DFT results

formula & space group & case & theory & remark & result & measured \\
\hline
Re in Cu at 650 K & - & - & r2SCAN meta-GGA & - & Gibbs free energy of grain boundary segregation -0.270 eV; most negative segregation energy -0.362 eV; volume increase per atom of solute in solid solution 4.50 Å^3 & - \\
MoTeS & R3m, #160 & - & r2SCAN+rVV10 & - & interlayer sliding barrier 2.64 meV/Å²; energy barrier for interlayer sliding at the more resistant gap if two exist 2.64 meV/Å² & - \\
TiCl2F & Immm, #71 & - & r2SCAN+U+rVV10 & - & dNN(Ti–F) 1.95 Å; dNN(Ti–Cl) 2.44 Å & - \\
CsAgSe2O8 & C2/m, #12 & - & r2SCAN meta-GGA & - & principal EFG component Vzz at the Se site -9.56 ×10²¹ V/m²; asymmetry parameter η of the Se EFG tensor 0.54 & - \\
corundum (Al2O3) & - & Mg on the Al site (MgAl) & HSE06 hybrid DFT & further charges may be stable & charge-state transition level (+/0) referenced to the VBM 0.40 eV; charge-state transition level (+/0) under the CBM 7.69 eV; charge-state transition level (0/-) referenced to the VBM 0.72 eV; charge-state transition level (0/-) under the CBM 7.38 eV & Al2O3 (sapphire, R-3c): defect level above the valence band = 0.7 eV (single crystal, for Mg, 220 to 300 K, acceptor, thermal energy to free trapped hole, compensated crystals after UV excitation, thermal recombination kinetics) \\
Pnma Ni2Si(001) on R-3c GaF3(10-14) & - & - & r2SCAN+rVV10 & - & d_min (film–substrate) 1.65 Å; interfacial dipole energy -3.10 eV & - \\
CdK2P2O6 & C2/m, #12 & - & r2SCAN meta-GGA & - & formation energy per atom -2.21 eV atom⁻¹ & - \\
UPbNa2Te4 & P2/m, #10 & - & r2SCAN+rVV10 & - & magnetic moment per atom 0.00 μ_B/atom & - \\
zinc blende CdSe & F-43m, #216 & Au on the Cd site (AuCd), substitution level 1/16 & SCAN+rVV10 & doubtful: it includes the strain energy of another functional's geometry & substitution energy 2.35 eV & - \\
Pt9Pd2Rh & P4/mmm, #123 & - & r2SCAN meta-GGA & - & volume per atom 15.1 Å^3/atom & - \\
monoclinic NdCuS2(001)/hexagonal CdS(11-20) stack & - & - & r2SCAN+rVV10 & - & work of separation 0.90 J/m²; d_min (film–substrate) 2.51 Å; interfacial dipole energy 0.11 eV & - \\
K3CaHP2O8 & C2/m & electrons & HSE06+SOC & - & Seebeck coefficient α for a doping density of 1e+18/cm³ at 600 K -497 μV/K; Seebeck coefficient α for a doping density of 1e+19/cm³ at 600 K -301 μV/K; Seebeck coefficient α for a doping density of 1e+20/cm³ at 600 K -126 μV/K & - \\